crystal  theory  remark  result
double perovskite strontium aluminum niobate  r²SCAN0  -  cell volume 463.6 Å³; number of atoms in the cell 40
B2 platinum manganese  r²SCAN+rVV10  not the ground state  volume of the unit cell 29.83 Å³; number of formula units Z 1